First-principles data

When Ta₂O₅ (tantalum pentoxide) in Pmmm is calculated with r²SCAN, the unit cell volume is 91.28 Å³ and the number of atoms in the cell is 7.
We ran LDA on Hg₂SeS in Cmmm and found that its unit cell volume (16 atoms) is 442.1 Å³.
When FeAu₃ in Pmmn is calculated with GGA-PBEsol, the unit cell volume is 127.0 Å³, the number of formula units Z is 2 and the volume per atom is 15.88 Å³.
When Rb₃MoBr₆ in P6₃22 is calculated with r2SCAN+rVV10, the unit cell volume (20 atoms) is 866.4 Å³.
We ran optB88-vdW on CsPbBr₃ (cesium lead bromide) in I4/mcm and found that its unit cell volume is 802.6 Å³ and its number of atoms in the cell is 20.
We ran r²SCAN on BaPdCuSn₂ in I4̄m2 and found that its unit cell volume is 246.5 Å³ and its number of formula units Z is 2.
When PdTl₂Br₂Cl₄ in I4/mmm is calculated with SevenNet-l3i5 (machine-learned potential), the unit cell volume is 520.4 Å³ and the number of formula units Z is 2.
We ran GGA-PBE on HfZrSiGeO₈ in I4̄m2 and found that its unit cell volume (24 atoms) is 277.9 Å³.
We ran PET-OMAD-S+D3(BJ) (machine-learned potential) on YSc₄InN₆ in Pmmm and found that its unit cell volume is 139.6 Å³ and its number of atoms in the cell is 12.
We ran GGA-PBEsol on NbV₄Ni in F4̄3m and found that its unit cell volume is 327.9 Å³ and its number of atoms in the cell is 24.
When In2Ga2N3Sb in R3m is calculated with vdW-DF-C09, the unit cell volume (hexagonal axes, Z = 3) is 424.5 Å³.
We ran GGA-PBEsol on OsPt₄ in R3̄m and found that its unit cell volume (hexagonal axes) is 221.8 Å³ and its number of formula units Z is 3.
When HfZrB₂ in P4/mmm is calculated with PET-MAD-S 1.6 (machine-learned potential), the unit cell volume (4 atoms) is 57.71 Å³.
We ran TM on ScIn₅N₆ in P3m1 and found that its unit cell volume is 185.2 Å³ and its number of formula units Z is 1.
We ran HSE on Rb₂HgO₂ in I4/mmm and found that its unit cell volume is 249.6 Å³ and its number of formula units Z is 2.
When MgBeP₂ in C2 is calculated with LAK, the unit cell volume is 125.2 Å³, the number of formula units Z is 2 and the volume per atom is 15.65 Å³.